DFT results

Task: estimate the DFT (PBEsol) result for FeB (No. 187) (+2.25% isotropic strain within the (11-20) plane) (remark: without LO-TO splitting).
Answer: top optical phonon 616 cm⁻¹

Task: estimate the DFT (r2SCAN) result for AgIrZrSc (No. 216).
Answer: volume 18 Å³ per atom

Q: What does r²SCAN+rVV10 give for HfZr3S8 (R-3m)?
A: The vibrational free energy (50 K) is 40 meV/atom, the vibrational free energy (100 K) is 37 meV/atom, the vibrational free energy (200 K) is 21 meV/atom, the vibrational free energy (298 K) is -4 meV/atom, the vibrational free energy (600 K) is -123 meV/atom and the vibrational free energy (1000 K) is -339 meV/atom.

Q: What does DFT (r2SCAN) give for pyrochlore Ru2Yb2O7?
A: The log moment slope with log volume is 0.16 and the hydrostatic bulk modulus is 198 GPa.

Task: estimate the r²SCAN+U result for FeMnSiO4 (No. 62) (evaluated at temperature T = 300 K).
Answer: frequency below which heat is carried in 100 nm grains (50%) 86 cm-1 and frequency below which heat is carried in 100 nm grains (90%) 245 cm-1

Q: What does AMSET without the carriers' screening of phonons (r²SCAN's bands fitted to HSE06's, with spin-orbit coupling) give for InGaTeSe (R3m) (temperature: 600, bands: hse06, carriers: electrons, doping: 19)?
A: The mobility of electrons at 600 K by AMSET is 107 cm²/(V s), the mobility of electrons at 600 K by AMSET along the second-best axis is 106 cm²/(V s), the share of polar phonons in the pure crystal's scattering of electrons at 600 K is 87 %, the rate at which polar phonons scatter electrons in the pure crystal at 600 K is 54.0 per ps, the mobility with 10¹⁹ electrons per cm³ at 600 K by AMSET is 83 cm²/(V s) and the conductivity with 10¹⁹ electrons per cm³ at 600 K by AMSET is 132 S/cm.

Q: What does DFT (r2SCAN) give for In2YO2 (No. 164)?
A: The volume is 20 Å³ per atom.

Q: What does DFT (r2SCAN) give for Zr5Ge2Te (I4/mcm)?
A: The field gradient Vzz (Ge) is 8.65 ×10²¹ V/m², the field gradient's asymmetry (Ge) is 0.47, the quadrupole coupling size (Ge) is 41.0 MHz, the highest NQR line (Ge) is 6.71 MHz, the field gradient Vzz (Te) is 8.35 ×10²¹ V/m² and the field gradient's asymmetry (Te) is 0.00.

Task: estimate the DFT (r2SCAN) result for ZnPt2Sc2 (No. 71).
Answer: mean Bader charge (Sc) 1.64 e, mean Bader charge (Pt) -1.70 e and mean Bader charge (Zn) 0.11 e

Q: What does DFT (r2SCAN) give for BiSr2SbO6 (No. 148)?
A: The hole mass (harmonic mean over directions) is 1.050 m_e.

Task: estimate the DFT (r2SCAN) result for InMgSc (No. 194).
Answer: states at the Fermi level 0.67 per eV per atom

Task: estimate the DFT (r2SCAN) result for PtRh2Hf (No. 123).
Answer: states at the Fermi level per eV per atom of its element (Hf 5d) 0.22, states at the Fermi level per eV per atom of its element (Rh 4d) 0.68 and states at the Fermi level per eV per atom of its element (Pt 5d) 0.39

Task: estimate the r²SCAN+rVV10 result for AuRb2HCl6 (No. 139).
Answer: mean Bader basin volume (Rb) 29.0 Å³, mean Bader basin volume (Au) 18.3 Å³, mean Bader basin volume (H) 2.4 Å³ and mean Bader basin volume (Cl) 30.0 Å³

Task: estimate the DFT (r2SCAN) result for zircon VLuO4 (+1.6% isotropic strain within the (001) plane).
Answer: lowest optical phonon at the zone centre (negative if imaginary) 104.5 cm⁻¹

Q: What does DFT (PBEsol) give for BiSr2RbO5 (No. 71) (remark: doubtful)?
A: The hole mass (harmonic mean over directions) is 2.458 m_e.

Task: estimate the DFT (r2SCAN) result for CsZr2(AsO4)3 (R-3c).
Answer: mean electron mass 5.80 electron masses